Simulation summary

PBEsol, at 300 K with vibrations, on the crystal relaxed again in that gives A15 V3Ge a conventional cell volume of 105.0 Å³ and a number of formula units Z of 2.
DFT (PBEsol) predicts that Ag2CuAsSe4 (space group I-4, No. 82) has a conventional cell volume of 378.1 Å³ and a number of atoms in the cell of 16.
r2SCAN meta-GGA predicts that CdGa4Bi4S (space group R3m, No. 160) has a conventional cell volume (hexagonal axes) of 922.3 Å³, a number of atoms in the cell of 30 and a volume per atom of 30.74 Å³.
r2SCAN+rVV10 predicts that wulfenite (PbMoO4) (space group I41/a, No. 88) has a conventional cell volume (24 atoms) of 352.6 Å³.
PET-MAD-S 1.6 (machine-learned potential) predicts that BaS2 (space group I4/mmm, No. 139) has a conventional cell volume (6 atoms) of 170.3 Å³.
r2SCAN meta-GGA predicts that BePO2N (space group Cc, No. 9) has a conventional cell volume of 203.4 Å³ and a number of formula units Z of 4.
r2SCAN meta-GGA predicts that Fe4IrCoSi2 (space group P-4m2, No. 115) has a conventional cell volume (8 atoms) of 91.95 Å³.
r2SCAN meta-GGA predicts that L21-TiNi2Al has a conventional cell volume (16 atoms) of 200.2 Å³.
vdW-DF-cx+U gives KGdTe2 (space group R-3m, No. 166) a conventional cell volume (hexagonal axes, 12 atoms) of 423.2 Å³ and a volume per atom of 35.27 Å³.
r2SCAN meta-GGA predicts that Mo2As2P (space group Cm, No. 8) has a conventional cell volume of 340.6 Å³ and a number of formula units Z of 4.
revPBE predicts that rock-salt HfN (space group Fm-3m, No. 225) has a conventional cell volume (8 atoms) of 94.73 Å³.
DFT (PBEsol) gives RuNb7Si8O32 (space group I-42m, No. 121) a conventional cell volume (96 atoms) of 1017 Å³.